Compound; Symmetry; Theory; Result
C6H6Br2Cl2CuN4; C2/c, no. 15; r2SCAN+rVV10; "conventional cell volume (84 atoms) 1168 Å³; volume per atom 13.90 Å³"
Cu2ZnSnTe3Se; P1; r2SCAN+rVV10; "volume of the unit cell (8 atoms) 214.1 Å³; volume per atom 26.76 Å³"
LaNi2Be3; P6/mmm; DFT-r2SCAN; "volume of the conventional unit cell (6 atoms) 80.04 Å³; volume per atom 13.34 Å³"
C4H20Al4Cl2P2O6; P-1; r2SCAN+D3(BJ); "cell volume V 410.5 Å³; number of formula units Z 1; volume per atom 10.80 Å³"